At the r2SCAN level, Ag2SiS2Se (Imm2) shows a conventional cell volume of 269.9 Å³ and a number of atoms in the cell of 12.
At the WC level, MgZn2Bi2 (P-3m1) shows a conventional cell volume of 124.7 Å³ and a number of formula units Z of 1.
According to MACE-MPA-0 (machine-learned potential), AgLiZr (P4/nmm) has a conventional cell volume of 112.9 Å³ and a number of formula units Z of 2.
At the PBEsol level, Bi₂CsKO₅ (P1) (remark: doubtful) shows a conventional cell volume (Z = 1) of 203.0 Å³.
According to MACE-MPA-0 (machine-learned potential), Nb₂VZn (P4/mmm) has a conventional cell volume of 63.85 Å³ and a number of atoms in the cell of 4.
According to PBE, TaV2C3 (P-6m2) has a conventional cell volume (Z = 2) of 138.8 Å³ and a volume per atom of 11.57 Å³.
At the r2SCAN level, BeOsSi (Pnma) shows a conventional cell volume (12 atoms) of 140.6 Å³ and a volume per atom of 11.72 Å³.
At the optPBE-vdW level, Mo₆Nb₄TiZr (C2/m) shows a conventional cell volume of 408.9 Å³ and a number of formula units Z of 2.
At the r2SCAN level, C₆LiSi₆ (P3m1) shows a conventional cell volume of 283.7 Å³, a number of atoms in the cell of 26 and a volume per atom of 10.91 Å³.
According to MACE-MPA-0 (machine-learned potential), AsBa₂Cs₂P (P4mm) has a conventional cell volume of 265.1 Å³ and a number of formula units Z of 1.
According to r2SCAN, Cs₂O₁₂RuU₃ (R-3m) has a conventional cell volume (hexagonal axes, Z = 3) of 972.0 Å³ and a volume per atom of 18.00 Å³.
At the r2SCAN level, Au₃In₄Mg₂Sr₂Zn (Cm) shows a conventional cell volume (24 atoms) of 579.9 Å³.
According to SevenNet-l3i5 (machine-learned potential), AlInO₃ (Cm) has a conventional cell volume of 236.4 Å³, a number of formula units Z of 4 and a volume per atom of 11.82 Å³.
According to rev-vdW-DF2, In4AlSb4As (Imm2) has a conventional cell volume of 677.2 Å³, a number of formula units Z of 2 and a volume per atom of 33.86 Å³.
At the r2SCAN+rVV10 level, orthorhombic GeMgN₂ shows a conventional cell volume of 186.7 Å³ and a number of atoms in the cell of 16.
According to r2SCAN+rVV10, vacancy-ordered double perovskite Br₆Cs₂Hf has a conventional cell volume of 1247 Å³ and a number of formula units Z of 4.
According to r2SCAN+rVV10, BaBiPt (P2₁3) has a conventional cell volume of 380.8 Å³ and a number of formula units Z of 4.
According to r2SCAN+rVV10, C₉Cl₈Li₂Mg₃ (P-3m1) has a conventional cell volume of 725.1 Å³, a number of atoms in the cell of 44 and a volume per atom of 16.48 Å³.
At the r2SCAN level, Hf3Zr2TiPd6 (Cmm2) shows a conventional cell volume (Z = 2) of 430.8 Å³.
At the PBEsol level, IrMo₂Pd₅ (Amm2) shows a conventional cell volume (Z = 2) of 232.1 Å³.
According to PBEsol, O₄PSc (I-4) has a conventional cell volume of 260.3 Å³ and a number of formula units Z of 2.
According to PET-OMat-S (machine-learned potential), IrNiSi2 (Pmc21) has a conventional cell volume of 106.5 Å³, a number of formula units Z of 2 and a volume per atom of 13.32 Å³.
At the PBEsol level, Br₂ClRb₃ (Cmcm) shows a conventional cell volume (Z = 4) of 920.4 Å³.
At the r2SCAN level, Al₄As₃P (P-43m) shows a conventional cell volume of 177.9 Å³ and a number of formula units Z of 1.
According to r2SCAN+D3(BJ), Br₂H₃ISe₃Th₃ (Cm) has a conventional cell volume of 602.0 Å³ and a number of formula units Z of 2.
According to SevenNet-l3i5 (machine-learned potential), wurtzite CSi has a conventional cell volume (Z = 2) of 42.00 Å³.
At the r2SCAN level, CsRu₃Sc₃SnY (I-4m2) shows a conventional cell volume of 855.7 Å³ and a number of atoms in the cell of 36.
At the r2SCAN level, LuAcO3 (Pnma) shows a conventional cell volume of 306.6 Å³ and a number of atoms in the cell of 20.
According to PBEsol, ordered InP₀.₂As₀.₈ (I-4m2) has a conventional cell volume (20 atoms) of 553.2 Å³.
According to GFN1-xTB (tight binding), IrNi₃Si₄ (Pm) (remark: doubtful: it relaxed to a cell whose proportions differ from the given one's by over 8%) has a conventional cell volume of 113.9 Å³, a number of formula units Z of 1 and a volume per atom of 14.24 Å³.
According to PBE, Br₂FNaSn (P4/mmm) has a conventional cell volume of 159.9 Å³ and a number of atoms in the cell of 5.
At the r2SCAN level, ordered In₀.₂₅Al₀.₇₅P (P6₃mc) shows a conventional cell volume (16 atoms) of 346.9 Å³.